{"formula": "TiFe6Al6", "sg": "Immm", "xc": "DFT (r2SCAN)", "ωp,mid/ωp,max (principal values)": 0.55, "fraction of incident solar radiation absorbed by a flat surface [%]": 42, "daylight transmittance at a film thickness of 10 nm [%]": 24, "Q_LSP (−ε′/ε″) at 800 nm": 0.012, "R at 800 nm [%]": 60, "polarization contrast in reflectance at 800 nm [points]": 4}
{"formula": "Bi5Zr2O12", "sg": "C2/m", "case": "(100) surface, ending in Bi over Bi and 2 O", "xc": "DFT (r2SCAN)", "displacement of surface bismuth atoms away from the middle of the slab [Å]": -0.50}
{"formula": "Mg5Sr2Zn5", "sg": "Pmmm", "xc": "DFT (r2SCAN)", "intensity reflection coefficient at 450 nm [%]": 66, "intensity reflection coefficient at 550 nm [%]": 69, "intensity reflection coefficient at 633 nm [%]": 72, "intensity reflection coefficient at 650 nm [%]": 71}
{"formula": "Ni2P2Se3S3", "sg": "P1", "xc": "r2SCAN+rVV10", "remark": "without LO-TO splitting", "highest Γ-point phonon frequency [cm^-1]": 551}
{"formula": "GdO4V (101) surface", "sg": "I4_1/amd", "case": "Gd-terminated, with 2 O beneath, from the bulk band edges", "xc": "hybrid DFT (HSE06)", "surface ionization potential [eV]": 6.62}
{"formula": "Ti4Ni4Si7", "sg": "I4/mmm", "xc": "DFT (r2SCAN)", "remark": "metallic, and in good metals electrons carry most of the heat", "ratio of bulk to shear moduli (K/G)": 1.65, "P-wave velocity VP [km/s]": 7.86, "transverse wave speed cT [km/s]": 4.55, "mean sound speed [km/s]": 5.05, "Debye temperature [K]": 643, "minimum lattice thermal conductivity [W/(m·K)]": 1.7}
{"formula": "C12H9ClN4OS", "sg": "P-1", "xc": "r2SCAN+rVV10", "C24 [GPa]": 6.9, "C25 [GPa]": 0.8, "C26 [GPa]": -0.2, "C34 [GPa]": 4.6, "C35 [GPa]": -0.5, "C36 [GPa]": 3.3}
{"formula": "amorphous Ga62In38 oxide", "xc": "r2SCAN+rVV10", "remark": "a learned potential made the glass; this method failed its lab check; its conductivities tend to be low", "thermal conductivity (Allen-Feldman, 300 K) [W/(m·K)]": 0.808, "thermal diffusivity at room temperature [mm²/s]": 0.319}
{"formula": "Ir7Ti", "sg": "Fm-3m", "xc": "DFT (r2SCAN)", "formation energy [eV per atom]": -0.41}
{"formula": "Co3Ge4Y2Zn", "sg": "P-4m2", "xc": "DFT (r2SCAN)", "density of states at the Fermi energy [per eV per atom]": 0.49}
{"formula": "CrB-type GeY", "xc": "DFT (r2SCAN)", "atomic volume [A^3/atom]": 22.7}
{"formula": "Cd4TeSe3", "sg": "P-43m", "xc": "r2SCAN+rVV10", "average linear thermal expansion coefficient at room temperature [ppm/K]": 3.7, "linear thermal expansivity α averaged over the range 300–1000 K [ppm/K]": 4.0, "αL (full QHA, 300 K) [ppm/K]": 3.8, "mode-averaged Grüneisen parameter ⟨γ⟩ at room temperature": 0.41, "thermal pressure slope αV·KT at room temperature [MPa/K]": 0.55, "ZPE-induced relative change in equilibrium volume [% of volume]": 0.29}